DFT (PBE) predicts that W [Im-3m] has a volume of the conventional unit cell of 32.12 Å³ and a number of atoms in the cell of 2.
r2SCAN meta-GGA predicts that SrS3 (strontium trisulfide) [Aea2, orthorhombic] has a volume of the unit cell of 403.0 Å³ and a number of atoms in the cell of 16.
PET-OMat-S (machine-learned potential) gives Nb2Co [I4/mcm] a cell volume of 188.3 Å³ and a number of atoms in the cell of 12.
DFT (PBEsol) gives InGaNSb [Pmn2_1, orthorhombic] a volume of the unit cell of 154.1 Å³, a number of formula units Z of 2 and a volume per atom of 19.26 Å³.
r²SCAN+rVV10 predicts that Ba2BiTe [Cmcm, orthorhombic] has a unit-cell volume of 683.8 Å³ and a number of atoms in the cell of 16.
HSEsol gives MoNb5N6 [P-62m, hexagonal] a unit-cell volume of 122.0 Å³ and a number of atoms in the cell of 12.
DFT (PBEsol) gives BaVNiAs2 [I-4m2, tetragonal] a unit cell volume of 202.4 Å³ and a number of formula units Z of 2.
r2SCAN meta-GGA gives ZnSc6S4 [Cmcm, orthorhombic] a unit cell volume (44 atoms) of 828.5 Å³.
DFT (PBEsol) gives HfCo6Zn5 [Cmmm, orthorhombic] a volume of the conventional unit cell (Z = 2) of 284.2 Å³ and a volume per atom of 11.84 Å³.
rVV10+U gives BaNiZnAl2 [I4mm, tetragonal] a conventional cell volume (Z = 2) of 216.0 Å³.
r²SCAN+SOC gives Mg3In [P63/mmc] a cell volume V of 177.4 Å³, a number of formula units Z of 2 and a volume per atom of 22.18 Å³.
rigid-ion Morse (force field) gives anatase-type zirconia a volume of the conventional unit cell of 171.0 Å³ and a number of atoms in the cell of 12.